## Ga3Al5PAs7 (space group Pm, no. 6)
GFN1-xTB (tight binding) results
volume of the conventional unit cell (16 atoms): 357.7 Å³
volume per atom: 22.36 Å³

## ScSb3Se2Te4 (space group Pm, no. 6)
PBE+D3(BJ) results
volume of the conventional unit cell (Z = 1): 291.6 Å³